{"compound": "Sr4MgZn2", "space_group": "R-3m", "method": "DFT (r2SCAN)", "interband ε2 at 3 eV": 5.3, "interband ε2 at 5 eV": 2.6}
{"compound": "Ca2Rh3IrGe4", "space_group": "P-4m2", "method": "DFT (r2SCAN)", "interband ε2 at 0.5 eV": 19, "interband ε2 at 0.75 eV": 28, "interband ε2 at 1 eV": 20, "interband ε2 at 1.25 eV": 18, "interband ε2 at 1.5 eV": 17, "interband ε2 at 2 eV": 16}
{"compound": "Ti2Cr3Si", "space_group": "P63/mmc", "method": "DFT (r2SCAN)", "interband ε2 at 0.5 eV": 80, "interband ε2 at 0.75 eV": 49, "interband ε2 at 1 eV": 43, "interband ε2 at 1.25 eV": 46, "interband ε2 at 1.5 eV": 37, "interband ε2 at 2 eV": 32}
{"compound": "Hf2FeIr", "space_group": "P4/mmm", "method": "DFT (r2SCAN)", "interband ε2 at 3 eV": 16, "interband ε2 at 5 eV": 11}
{"compound": "B2 LiMg", "space_group": "Pm-3m", "method": "DFT (r2SCAN)", "interband ε2 at 3 eV": 5.6, "interband ε2 at 5 eV": 0.85}
{"compound": "NbAuBi", "space_group": "I4/mmm", "method": "DFT (r2SCAN)", "interband ε2 at 3 eV": 21, "interband ε2 at 5 eV": 9.5}
{"compound": "Sr2Au6Zn3", "space_group": "R-3c", "method": "DFT (r2SCAN)", "interband ε2 at 3 eV": 6.4, "interband ε2 at 5 eV": 5.4}
{"compound": "Y2PtAu3Ga4", "space_group": "P-4m2", "method": "DFT (r2SCAN)", "interband ε2 at 0.5 eV": 67, "interband ε2 at 0.75 eV": 42, "interband ε2 at 1 eV": 27, "interband ε2 at 1.25 eV": 20, "interband ε2 at 1.5 eV": 17, "interband ε2 at 2 eV": 15}